{"formula": "orthorhombic tridymite (SiO2)", "sg": "C2221", "xc": "BKS (force field)", "unit cell volume [Å³]": 355.5, "number of atoms in the cell": 24}
{"formula": "monoclinic MoNbO3Cl5", "sg": "Cm", "xc": "r2SCAN+rVV10", "unit cell volume [Å³]": 461.0, "number of formula units Z": 2}
{"formula": "YZrNi2", "sg": "Amm2", "xc": "r2SCAN", "unit cell volume (8 atoms) [Å³]": 144.8}
{"formula": "tetragonal RuW4Ta5", "sg": "P4/mmm", "xc": "r2SCAN", "unit cell volume [Å³]": 165.9, "number of atoms in the cell": 10}
{"formula": "triclinic MoPtO4", "sg": "P-1", "xc": "PET-MAD-S 1.6 (machine-learned potential)", "unit cell volume [Å³]": 260.5, "number of formula units Z": 4, "volume per atom [Å³]": 10.86}
{"formula": "orthorhombic V3SrO9", "sg": "C2221", "xc": "r2SCAN", "unit cell volume (Z = 4) [Å³]": 882.4}
{"formula": "TiAuCu2", "sg": "Fm-3m", "xc": "r2SCAN", "unit cell volume [Å³]": 222.8, "number of atoms in the cell": 16}
{"formula": "orthorhombic HgRa2F8", "sg": "Immm", "xc": "r2SCAN", "unit cell volume [Å³]": 360.4, "number of formula units Z": 2}
{"formula": "orthorhombic K3Rb3Te2F2", "sg": "Fmmm", "xc": "PBEsol", "unit cell volume [Å³]": 1226, "number of atoms in the cell": 40}
{"formula": "triclinic SnCo3Si2", "sg": "P1", "xc": "r2SCAN", "unit cell volume [Å³]": 295.7, "number of atoms in the cell": 24}
{"formula": "hexagonal Zn2Pd3La", "sg": "P6/mmm", "xc": "r2SCAN", "unit cell volume [Å³]": 107.8, "number of formula units Z": 1, "volume per atom [Å³]": 17.97}
{"formula": "rhombohedral Zr2Li2N3", "sg": "R-3m", "xc": "r2SCAN", "unit cell volume (hexagonal axes) [Å³]": 223.9, "number of atoms in the cell": 21}
{"formula": "monoclinic V6O13", "sg": "C2/m", "xc": "PBE", "unit cell volume (Z = 2) [Å³]": 442.3}
{"formula": "tetragonal Zn3BN3", "sg": "P4/mmm", "xc": "PBEsol", "unit cell volume (Z = 1) [Å³]": 72.03, "volume per atom [Å³]": 10.29}
{"formula": "orthorhombic Zn2PtCa", "sg": "Cmcm", "xc": "r2SCAN", "unit cell volume [Å³]": 301.8, "number of atoms in the cell": 16}
{"formula": "monoclinic PtBi2O4", "sg": "C2/c", "xc": "r2SCAN+rVV10", "unit cell volume (28 atoms) [Å³]": 442.4}